Computed values

Ca2MgSn9 (P4/mmm, #123)
functional: r²SCAN
interband ε2 (0.5 eV): 224
interband ε2 (0.75 eV): 177
interband ε2 (1 eV): 82
interband ε2 (1.25 eV): 53
interband ε2 (1.5 eV): 36
interband ε2 (2 eV): 17

ZnIn2SnO6(11-20) slab (R3, #146), outermost layer O, subsurface O and O, from the bulk band edges
functional: HSE06
surface ionization energy: 8.18 eV

Ra2CeReO6 (Fm-3m, #225)
functional: r2SCAN+U shifted to the HSE06 gap
refractive index at long wavelengths: 2.70
electronic permittivity: 7.29
onset of direct absorption at 1 per μm: 1.42 eV
computed onset above band gap: 0.17 eV
onset of direct absorption at 10 per μm: 1.48 eV

Bi2GeSe4 (R-3m, #166)
functional: HSE06 with spin–orbit coupling
hole mass in the heaviest direction: 0.56 m_e
hole density of states mass: 0.22 m_e
effective density of valence states at 300 K: 2.6e+18 per cm³